Computed values

RuIrSbTeS2 in P21 | r2SCAN+rVV10 | conventional cell volume (12 atoms): 220.7 Å³
Li2PtSn in F-43m | r2SCAN meta-GGA | conventional cell volume: 250.6 Å³ | number of formula units Z: 4
polydymite (trinickel tetrasulfide) | r2SCAN+D4 | conventional cell volume (Z = 8): 824.3 Å³
MgZnSSe in P3m1 | DFT (PBEsol) | conventional cell volume (8 atoms): 180.0 Å³
NaHSeO4 (sodium hydrogen selenate) in I-4 | HSE06 hybrid DFT | conventional cell volume: 167.5 Å³ | number of formula units Z: 2
Rb2ZnMn2S4 in P42/nnm | r2SCAN meta-GGA | conventional cell volume: 443.9 Å³ | number of formula units Z: 2
C15H13ClN2O in P21 | r2SCAN+rVV10 | conventional cell volume: 638.7 Å³ | number of formula units Z: 2 | volume per atom: 9.980 Å³
Ir2Hg5 in C2/m | HSE06 hybrid DFT | conventional cell volume (Z = 2): 312.1 Å³ | volume per atom: 22.29 Å³